First-principles data

rhombohedral As2Sb2Te3 in R-3m; optB88-vdW (remark: doubtful); DOS within ~0.2 eV of E_F 0.124 states/eV per atom
monoclinic AgCl6Ra2 in P2_1/c; r2SCAN+rVV10; formation energy from the elements -2.2 eV/atom